With r2SCAN meta-GGA, we obtain for BaPt5In2 in Pnma a net moment of 0.00 μB/formula unit.
With r2SCAN meta-GGA, we obtain for MgNiSiO4 in Pnma a net moment of 0.00 μB/formula unit.
Calculations on Na3NpS6Y2 in C2/m, No. 12 with r2SCAN meta-GGA yield a net moment of 0.00 μB/formula unit.
With r2SCAN+rVV10, we obtain for BiRhZr in F-43m, No. 216 a net moment of 0.00 μB/formula unit.
Calculations on Bi2S4Sr in Pnma, No. 62 with r2SCAN+rVV10 yield a net moment of 0.00 μB/formula unit.
With r2SCAN+rVV10, we obtain for LiSn3 in I4/mmm, No. 139 a net moment of 0.00 μB/formula unit.
Calculations on Ca5O13V3 in P1, No. 1 with r2SCAN+rVV10 yield a net moment of 0.00 μB/formula unit.
With r2SCAN meta-GGA, we obtain for LiCa3Fe2N3 in Cccm a net moment of 0.00 μB/formula unit.
Calculations on Cl2P2SbV in P-6m2, No. 187 with DFT-LDA (remark: doubtful) yield a net moment of 0.00 μB/formula unit.
Calculations on F6PdRb2Zn in Fm-3m, No. 225 with r2SCAN meta-GGA yield a net moment of 0.00 μB/formula unit.
With r2SCAN meta-GGA, we obtain for Hf3ZrC4 in Pm-3m a net moment of 0.00 μB/formula unit.
Calculations on AsHf4N4Te in P2/c, No. 13 with r2SCAN meta-GGA yield a net moment of 0.00 μB/formula unit.